Hg2UO4 (P2/m) by r2SCAN+D4 → magnetic moment 0.00 μB/formula unit
Mn2Fe3Al4 (C2/m) by r2SCAN (remark: the magnetic order is undecided) → magnetic moment 0.00 μB/formula unit
HfVO4 (P2/c) by r2SCAN (remark: other calculations of this phase find no net moment) → magnetic moment 1.00 μB/formula unit
VO2 (Cmcm) by r2SCAN+U → magnetic moment 0.00 μB/formula unit
Pr15LuI16O80 (C2) by r2SCAN (remark: 4f moments left out) → magnetic moment 0.00 μB/formula unit
CrPd8Au2 (C2/m) by r2SCAN → magnetic moment 2.59 μB/formula unit
K2PuO4 (I4/mmm) by r2SCAN → magnetic moment 0.00 μB/formula unit
ZrRe15O32 (C2) by r2SCAN (remark: the magnetic order is undecided) → magnetic moment 0.10 μB/formula unit
Ca3InSbO7 (I4mm) by HSE06 → magnetic moment 0.00 μB/formula unit
Pb2CrWO6 (Fm-3m) by rMS-RPBEl (remark: another spin order may be lower) → magnetic moment 2.0 μB/formula unit
La3BeSi3 (Imm2) by r2SCAN (remark: the magnetic order is undecided) → magnetic moment 0.00 μB/formula unit
MgCuP (Pnma) by PBE → magnetic moment 0.00 μB/formula unit
SiOTe (Cmc21) by r2SCAN+rVV10 → magnetic moment 0.00 μB/formula unit
C4H14Br2CoN2O6 (P21/c) by r2SCAN (remark: another spin order may be lower) → magnetic moment 3.00 μB/formula unit
Sn4AsSe3 (R-3m) by r2SCAN+rVV10 → magnetic moment 0.00 μB/formula unit
Ac4Ir2I (R-3m) by r2SCAN+D4 → magnetic moment 0.00 μB/formula unit
B2 AuMn (Pm-3m) by PBE (remark: not the ground state) → magnetic moment 4.15 μB/formula unit
K5As4 (C2/m) by r2SCAN+rVV10 → magnetic moment 0.00 μB/formula unit
BaInO2Cl (P4mm) by r2SCAN → magnetic moment 0.00 μB/formula unit
SnGeTe2 (Pm) by r2SCANh → magnetic moment 0.00 μB/formula unit
Sn2Sb2O5 (C2221) by r2SCAN → magnetic moment 0.00 μB/formula unit
Mn3CuV2O9 (P3c1) by r2SCAN (remark: another spin order may be lower) → magnetic moment 14.00 μB/formula unit
Cs2TiPCl (P-6m2) by PBEsol (remark: another spin order may be lower) → magnetic moment 1.89 μB/formula unit
Cu2MnSiSe4 (I-42m) by optB88-vdW (remark: other calculations of this phase find no net moment) → magnetic moment 5.00 μB/formula unit
Pr2CuO4 (I4/mmm) by r2SCAN (remark: other calculations of this phase find no net moment) → magnetic moment 3.74 μB/formula unit
GaSb(BO3)2 (C2) by HSE06 → magnetic moment 0.00 μB/formula unit
AuCo3In4 (P3m1) by PBEsol (remark: another spin order may be lower) → magnetic moment 4.15 μB/formula unit
Zr2ZnAl3 (Cmmm) by r2SCAN → magnetic moment 0.00 μB/formula unit
RuCo3Ni2Cu2 (P-1) by PBEsol (remark: another spin order may be lower) → magnetic moment 5.63 μB/formula unit
Ru3Co5 (Cmmm) by mBEEF → magnetic moment 10.90 μB/formula unit
Pd10Pt12Cu5 (F-43m) by PBEsol → magnetic moment 0.00 μB/formula unit
Rb2PdBr5 (P4/mmm) by r2SCAN+rVV10 → magnetic moment 0.00 μB/formula unit